{"compound": "orthorhombic NaMoO₂(PO₄)", "space_group": "Fddd", "method": "DFT-r2SCAN", "magnetic moment [μB per formula unit]": 0.00}
{"compound": "tetragonal AcC₂", "space_group": "I4/mmm", "method": "r²SCAN+rVV10", "magnetic moment [μB per formula unit]": 0.00}
{"compound": "tetragonal LaNbMnGe₂", "space_group": "I4̄m2", "method": "DFT-PBEsol", "magnetic moment [μB per formula unit]": 2.02}
{"compound": "Ba8InGe2", "space_group": "C2/m", "method": "DFT-r2SCAN", "magnetic moment [μB per formula unit]": 0.00}
{"compound": "Heusler FeCo₂Si", "method": "DFT-r2SCAN", "magnetic moment [μB per formula unit]": 5.96}
{"compound": "tetragonal Cu₂W₄O₁₁Te₂", "space_group": "I4/mmm", "method": "DFT-r2SCAN", "magnetic moment [μB per formula unit]": 0.00}
{"compound": "cubic CoFe", "space_group": "Pm3̄m", "method": "DFT-PBEsol", "magnetic moment [μB per formula unit]": 4.39}
{"compound": "SrNb2O4", "space_group": "Pbcm", "method": "DFT-r2SCAN", "magnetic moment [μB per formula unit]": 0.00}